DFT results

crystal  space group  functional  self-trapped hole (STH) level above E$_{v}$ [eV]  E$_{ST}$ (hole) [eV]
ScLi$_{3}$Cl$_{6}$  C2, No. 5  r²SCAN  3.03  1.029